Simulation summary

monoclinic Al1 Ge1 in Cm | HISS | density of states N(E) averaged over approximately E_F ± 0.2 eV 0.165 states/eV per atom | average electron speed at the Fermi level 12.51 10⁵ m/s
AgF2 in Cmce, +1.5% biaxial strain in the (010) plane | DFT (r2SCAN) | density of states N(E) averaged over approximately E_F ± 0.2 eV 0.519 states/eV per atom
Cu2Sb-type MnAlGe in P4/nmm, at 20 GPa | PBEsol+SOC | density of states N(E) averaged over approximately E_F ± 0.2 eV 0.487 states/eV per atom | largest local magnetic moment (spin contribution) 1.878 Bohr magnetons | maximum absolute site-resolved orbital moment m_orb 0.020 Bohr magnetons; vs measured: MnAlGe (Cu2Sb type, P4/nmm) at ambient pressure: ordered moment 1.7 μB (for Mn, M(I) site)
trigonal C1 Ge5 Si2 in P3m1 | DFT (r2SCAN) | density of states N(E) averaged over approximately E_F ± 0.2 eV 0.068 states/eV per atom
La6In2AlGe in F222 | DFT (r2SCAN) | density of states N(E) averaged over approximately E_F ± 0.2 eV 0.701 states/eV per atom
BaAl2NbO6 in I-42m, at 4 GPa | revTPSS | density of states N(E) averaged over approximately E_F ± 0.2 eV 0.497 states/eV per atom
monoclinic Ca2 Co1 La4 Ni3 in Cm, -1% biaxial strain parallel to (001) | hybrid DFT (HSE06) | density of states N(E) averaged over approximately E_F ± 0.2 eV 0.667 states/eV per atom | energy relative to the unstrained structure 1.466 meV per atom | half-trace of the in-plane stress tensor (compression negative) -0.876 GPa
trigonal Al3 Cu1 Ni1 Ru1 in P3m1 | DFT (PBEsol) | density of states N(E) averaged over approximately E_F ± 0.2 eV 0.512 states/eV per atom | Voigt–Reuss–Hill shear modulus 51.28 GPa | E_Hill 140.0 GPa | second-order elastic constant C11 302.7 GPa | second-order elastic constant C12 124.3 GPa | second-order elastic constant C13 93.32 GPa
rhombohedral As1 Na1 Te2 Zr2 in R-3m | rMS-RPBEl | density of states N(E) averaged over approximately E_F ± 0.2 eV 0.290 states/eV per atom
tetragonal Hf1 In2 Rh4 Si1 in P4/mmm, +2% biaxial strain in (001), no Poisson relaxation | r2SCAN+SOC | density of states N(E) averaged over approximately E_F ± 0.2 eV 0.502 states/eV per atom | energy relative to the unstrained structure 15.14 meV per atom | half-trace of the in-plane stress tensor (compression negative) 7.394 GPa
orthorhombic ordered HfIn0.5Ga0.5 in Amm2 | hybrid DFT (HSE06) | density of states N(E) averaged over approximately E_F ± 0.2 eV 0.450 states/eV per atom | average electron speed at the Fermi level 6.843 10⁵ m/s
trigonal C4 Nb1 Si3 in P3m1 | r2SCAN+SOC | density of states N(E) averaged over approximately E_F ± 0.2 eV 0.296 states/eV per atom
monoclinic ordered Hf0.5Ti0.5TaN in Pm | DFT (PBEsol) | density of states N(E) averaged over approximately E_F ± 0.2 eV 0.348 states/eV per atom | Voigt–Reuss–Hill shear modulus 137.3 GPa | E_Hill 347.4 GPa | isotropically averaged Drude plasma energy 2.857 eV | direction-averaged ρλ 23.22 10⁻¹⁶ Ω m² | ν_H 0.265
tetragonal Pt1 Ru1 W1 in P4/nmm, at the lattice parameters of WPtCu | DFT (r2SCAN) | density of states N(E) averaged over approximately E_F ± 0.2 eV 0.745 states/eV per atom | isotropically averaged Drude plasma energy 5.297 eV | ab-plane unscreened plasma frequency 6.205 eV | direction-averaged ρλ 8.655 10⁻¹⁶ Ω m² | (ρλ)_ab 6.393 10⁻¹⁶ Ω m² | ρ_0λ along c 29.58 10⁻¹⁶ Ω m²
orthorhombic Al1 Ni2 in Cmc2_1, pressure: 5 GPa | DFT (r2SCAN) | density of states N(E) averaged over approximately E_F ± 0.2 eV 0.698 states/eV per atom
tetragonal Pt1 Rh1 Ta1 Zn1 in I-4m2 | DFT (r2SCAN) | density of states N(E) averaged over approximately E_F ± 0.2 eV 0.292 states/eV per atom | average electron speed at the Fermi level 3.238 10⁵ m/s